First-principles data

1. P4/nmm BaZrN2(001) on R-3m GaGeTe(0001): r2SCAN+rVV10 with HSE06 band edges valence offset (film less substrate) 0.23 eV, conduction offset (film less substrate) 1.41 eV
2. Ba2PdPt3Sb4 [P-4m2]: r2SCAN meta-GGA states at the Fermi level per eV per atom of its element (Ba 5d) 0.43, states at the Fermi level per eV per atom of its element (Pd 4d) 0.42, states at the Fermi level per eV per atom of its element (Pt 5d) 0.36, states at the Fermi level per eV per atom of its element (Sb 5s) 0.068, states at the Fermi level per eV per atom of its element (Sb 5p) 0.51
3. Sr2Ag2In [C2/c]: r2SCAN meta-GGA field gradient Vzz (Sr) 2.55 ×10²¹ V/m², field gradient's asymmetry (Sr) 0.52, quadrupole coupling size (Sr) 18.8 MHz, highest NQR line (Sr) 3.07 MHz, field gradient Vzz (Ag) 12.9 ×10²¹ V/m², field gradient's asymmetry (Ag) 0.18
4. FeSbSe [P21/c], 3d core orbital of selenium, reference: 2H-NbSe2, in space group 194: r2SCAN meta-GGA binding energy from the valence band top 54.27 eV, binding energy shift 1.17 eV, initial state part of the shift 1.10 eV, screening part of the shift 0.07 eV
5. Y6MoO12 [R-3], (11-20) surface, ending in Y over O, from the bulk band edges: r2SCAN meta-GGA surface electron affinity 1.63 eV
6. GeNb3S6 [R-3c]: r2SCAN+rVV10 mean surface energy of the equilibrium shape 0.59 J/m², share of the equilibrium shape on its main form of face 65 %, flatness of the equilibrium shape 4.13, elongation of the equilibrium shape 1, formation energy of a 5 nm particle -1.013 eV per atom
7. Zn2SSe [Cm]: MS2 calculated band gap 2.02 eV
8. CrOF [P21/m]: r2SCAN+U hole mass (along b) 7.7 m_e, hole mass (along a) 19 m_e
9. Ca2NiPaO6 [C2/m]: r2SCAN+U electron density of states mass 10 m_e, effective density of conduction states at 300 K 8.3e+20 per cm³, distance to the next conduction band of its spin 1.50 eV, hole mass 2.0 m_e, hole density of states mass 2.5 m_e, effective density of valence states at 300 K 1e+20 per cm³
10. ordered In0.5Ga0.375Al0.125Sb [P-4m2]: DFT-LDA (remark: doubtful: it includes the strain energy of another functional's geometry) formation energy -0.09 eV/atom
11. C18H8N5S2 [P21/m]: r2SCAN+rVV10 magnetic moment 0.01 μB/atom
12. Au4BSi [C2/m]: GGA-PBEsol formation energy 0.27 eV/atom
13. La3NiPd [C2/m]: r2SCAN meta-GGA energy above hull 29 meV/atom, cohesive energy 4.54 eV/atom, density 7.07 g/cm³
14. Pd13Te3 [Fd-3m]: r2SCAN meta-GGA states at Fermi level with spin-orbit coupling 0.54 per eV per atom
15. Ti3TaRh2 [P4/mmm]: r2SCAN meta-GGA plasma frequency 4.26 eV, rms Fermi velocity 4.06 ×10⁵ m/s, resistivity times mean free path 11.7 ×10⁻¹⁶ Ω m², lowest plasma frequency 2.17 eV, highest plasma frequency 4.98 eV, resistivity times mean free path along best axis 8.65 ×10⁻¹⁶ Ω m²
16. Ni2TaAl [P63/mmc]: r2SCAN meta-GGA states at the Fermi level per eV per atom of its element (Ni 3d) 0.47, states at the Fermi level per eV per atom of its element (Ta 5d) 0.65, states at the Fermi level per eV per atom of its element (Al 3p) 0.25